Simulation summary

[r2SCAN meta-GGA] Ti3CdC2 (P63/mmc, No. 194): E_form = -0.78 eV per atom
[r2SCAN+D3(BJ)] SrCaGa (P4/nmm, No. 129): E_form = -0.33 eV per atom